Co7Pb [I4/mmm] by EAM (force field) → volume 13.4 A^3/atom
HgCdSBr [Cmmm] by LAK → volume 29.8 A^3/atom
Zn3C [R-3m] by DFT-PBEsol → volume 13.3 A^3/atom
EuHgPb [P63mc] by DFT-r2SCAN → volume 29.2 A^3/atom
VGaF3 [Pm-3m] by DFT-HSE06 → volume 14.2 A^3/atom
Fe8O9(OH)6 [C2] by HSE06+D3 → volume 8.9 A^3/atom
AuInO2 [R-3m] by DFT-HSE06 → volume 14.7 A^3/atom
WMoPtNi [Pmmm] by DFT-HSE06 → volume 14.0 A^3/atom
BiInSb2S6 [Cm], at 8 GPa by r²SCAN+D3(BJ) → volume 21.2 A^3/atom
AgNTe2 [Cmmm] by r²SCAN+rVV10 → volume 30.4 A^3/atom
BaSr12Ca5 [C2/m] by DFT-r2SCAN → volume 53.4 A^3/atom
ordered Ba0.5Sr0.5Au2O2 [I-4m2] by DFT-r2SCAN → volume 18.4 A^3/atom
Ti3Se2S4 [P3m1] by r²SCAN+rVV10 → volume 20.2 A^3/atom
MoCo5 [Cmmm] by MACE-MPA-0 (machine-learned potential) → volume 11.4 A^3/atom
KRb3Sr4BiAs3 [I4mm] by r²SCAN+SOC → volume 41.5 A^3/atom
Sr2Gd2Ge2O [I4/mmm] by DFT-r2SCAN → volume 26.1 A^3/atom
ZrS2 [Cmc21] by HSE06+D3(BJ) → volume 21.6 A^3/atom
Ti6W3Hg [R3m] by r²SCAN+rVV10 → volume 16.3 A^3/atom
La4N2O3 [C2/m], +0.8% isotropic strain within the (001) plane by DFT-r2SCAN → volume 19.4 A^3/atom
Hf2GaN [R-3m] by DFT-PBEsol → volume 15.1 A^3/atom
LiRhS2 [P-3m1] by PET-MAD-S 1.6+D3(BJ) (machine-learned potential) → volume 15.3 A^3/atom
CaSn2S4 [Pnma] by r²SCAN+rVV10 → volume 27.1 A^3/atom
Sc2Zr2GeS8 [C2/m] by DFT-r2SCAN → volume 22.9 A^3/atom
AgSc2InTe4 [Cmcm] by r²SCAN+rVV10 → volume 28.4 A^3/atom